Calculated properties

Br7 Cs1 In2 Sn2 (Imm2) / r2SCAN+rVV10 / formation enthalpy -1.0 eV per atom
Ag1 F8 Li2 Sn1 (Cmmm) / DFT-r2SCAN / formation enthalpy -2.5 eV per atom